r2SCAN+U+rVV10 fit to orders run on CrVCl4 (C2/c), transition: Néel finished: mean-field Néel temperature by the fit to orders = 122 K, Curie-Weiss temperature by the fit to orders = -112 K, magnon bandwidth by the fit to orders = 25 meV, magnon speed by the fit to orders = 6.0 km/s
r2SCAN meta-GGA run on ScInSe2 (R-3m) finished: density = 5.17 g/cm³, energy above competing phases = 40 meV/atom, cohesive energy = 4.23 eV/atom
DFT (PBEsol) run on PdCuZn (Cmmm) finished: resistivity at 300 K of a square wire 8 nm wide = 11.2 μΩ cm
r2SCAN meta-GGA run on Mg2RhAl (F-43m) finished: mean ε2 of the transitions between bands from 800 to 2500 nm = 15.6, mean absorption of a small sphere in water from 700 to 1350 nm = 9.1 μm² per μm³, mean absorption of a small sphere in water from 400 to 700 nm = 20.0 μm² per μm³
DFT (PBE) run on Mg3NF3 (Pm-3m), ε_biax = +2.4% in the (111) plane, all other strains zero finished: calculated band gap = 3.10 eV
r2SCAN+rVV10 run on Cs2TeI4Br2 (I4/mmm) finished: volume = 41.6 Å³ per atom
r2SCAN meta-GGA run on PbZn(BO3)I (P3) finished: density = 5.08 g/cm³, energy above competing phases = 26 meV/atom, cohesive energy = 4.65 eV/atom
r2SCAN+rVV10 run on CrZrF6 (I4/mmm) finished: volume = 17.2 Å³ per atom